First-principles data

In<sub>2</sub>SeCl<sub>4</sub> (I4/mmm) by PBEsol → lowest optical phonon at the zone centre (negative if imaginary) 19.21 cm⁻¹, mean electronic relative permittivity 4.918, long-wavelength refractive index (mean over directions) 2.218
TiPt2Se5Te (Cm), at 1.5 GPa by r2SCAN+D3(BJ) → lowest optical phonon at the zone centre (negative if imaginary) 40.63 cm⁻¹
B<sub>2</sub>NP (P3m1), +3% (10-10) biaxial strain, out-of-plane dimension fixed by PET-OMAD-S (machine-learned potential) → lowest optical phonon at the zone centre (negative if imaginary) 265.0 cm⁻¹
Mn<sub>5</sub>Ni (Amm2) by SevenNet-0 (machine-learned potential) → lowest optical phonon at the zone centre (negative if imaginary) 85.16 cm⁻¹
La<sub>2</sub>SH<sub>4</sub> (R-3m) by r2SCAN → lowest optical phonon at the zone centre (negative if imaginary) 84.21 cm⁻¹, mean electronic relative permittivity 6.283, long-wavelength refractive index (mean over directions) 2.506, birefringence (extraordinary less ordinary index) -0.097
Ta3TiVN5 (P3m1) by PBEsol → lowest optical phonon at the zone centre (negative if imaginary) 82.24 cm⁻¹, resistivity from phonons at 300 K (in the basal plane) 21.81 μΩ cm, resistivity from phonons at 300 K (along c) 152.6 μΩ cm, electron-phonon coupling constant λ 0.250, electrons' mean free path at 300 K 12.84 nm
La<sub>4</sub>NiPt<sub>3</sub>Si<sub>4</sub> (C2), at a pressure of 1 GPa by MACE-MPA-0 (machine-learned potential) → lowest optical phonon at the zone centre (negative if imaginary) 59.13 cm⁻¹
TaTiSi<sub>2</sub>C<sub>4</sub> (P3m1) by PET-OMAD-S (machine-learned potential) → lowest optical phonon at the zone centre (negative if imaginary) 73.96 cm⁻¹